Simulation summary

## ordered chalcopyrite zinc tin phosphide
r²SCAN results
magnetic moment per formula unit: 0.00 μB

## Zr2TiO3 [#189]
r²SCAN results
magnetic moment per formula unit: 0.00 μB

## Be15SnGe16P32 [P-4]
HSE06 results
magnetic moment per formula unit: 0.00 μB

## Zr2TiAg3 [#123]
r²SCAN results
remark: doubtful; another spin order may be lower
magnetic moment per formula unit: 1.22 μB

## Li2SrMo2N4 [#166]
r²SCAN results
magnetic moment per formula unit: 0.00 μB

## Li2Ga3 [#141]
r²SCAN results
magnetic moment per formula unit: 0.00 μB

## Ca2Pd2Bi [#43]
r²SCAN results
magnetic moment per formula unit: 0.00 μB

## Y3NpH8 [#221]
HSE06 results
remark: not the ground state; doubtful: the cells may be in different spin or electronic states, so their differences needn't come from the stated change
magnetic moment per formula unit: 3.6 μB

## Mo3GaSi5 [#3]
r²SCAN results
magnetic moment per formula unit: 0.00 μB

## CaNiGe3 [I4mm]
r²SCAN results
magnetic moment per formula unit: 0.00 μB

## BiAl(BO3)2 [#148]
r2SCAN0 results
magnetic moment per formula unit: 0.00 μB

## IrBi3 [#204]
r²SCAN results
magnetic moment per formula unit: 0.00 μB